{"formula": "Sc3In2GaN6", "sg": "P-3m1", "case": "neutral O_i defect, 36-atom simulation cell, with respect to the elemental phases", "xc": "MACE-MPA-0 (machine-learned potential)", "formation energy [eV]": 0.0}
{"formula": "FeCo5Ni12", "sg": "Cmmm", "case": "neutral V_Co defect (site 3 of 3), 36-atom simulation cell, with respect to the elemental phases", "xc": "BEEF-vdW", "remark": "doubtful: it includes the strain energy of another functional's geometry", "formation energy [eV]": 1.3}
{"formula": "wurtzite SiC", "case": "neutral V_Si defect, Si-rich chemical potentials", "xc": "DFT-r2SCAN", "formation energy [eV]": 7.6}
{"formula": "TiSi4C5", "sg": "Imm2", "case": "neutral Si_Ti defect, 50-atom simulation cell, with respect to the elemental phases", "xc": "DFT-PBEsol", "formation energy [eV]": -0.8}
{"formula": "ordered Bi2S1.5Te1.5", "sg": "Cm", "case": "neutral S_Te defect (site 2 of 3), 30-atom simulation cell, with respect to the elemental phases", "xc": "PET-OMat-S+D3(BJ) (machine-learned potential)", "formation energy [eV]": -0.3}
{"formula": "KNa2YCl6", "sg": "R3", "case": "neutral Na vacancy (site 1 of 2), 30-atom cell, from the pure elements", "xc": "AM05", "remark": "doubtful: it includes the strain energy of another functional's geometry", "formation energy [eV]": 5.0}
{"formula": "MnAu5Zn2", "sg": "Pbam", "case": "neutral Mn_Zn defect, 32-atom simulation cell, with respect to the elemental phases", "xc": "DFT-r2SCAN", "formation energy [eV]": -0.3}
{"formula": "CaNiBN", "sg": "P4/nmm", "case": "neutral N vacancy, N-rich", "xc": "DFT-r2SCAN", "formation energy [eV]": 3.1}